{"formula": "Ga2Se2Te", "sg": "#109", "case": "-1% uniaxial strain along [001]", "xc": "r2SCAN", "average Poisson strain [%]": 0.166}
{"formula": "V3Mo2", "sg": "R-3m", "case": "-2.25% uniaxial strain along [0001]", "xc": "r2SCAN", "average Poisson strain [%]": 0.940}
{"formula": "ZrPo", "sg": "#194", "case": "+1% uniaxial strain along [1-100]", "xc": "r2SCAN", "average Poisson strain [%]": -0.308}